DFT results

According to DFT-PBEsol, a neutral vacancy on the N sublattice (next to 4 B) in AlBN₂ (space group P4̄m2) (relative to the pure elements, supercell of 32 atoms) has a formation energy of 6.12 eV.

At the PET-MAD-S 1.6 (machine-learned potential) level, neutral antisite Rh on the Sc sublattice in ZnNiRhSc (space group F4̄3m) (relative to the pure elements, supercell of 32 atoms) shows a formation energy of 2.05 eV.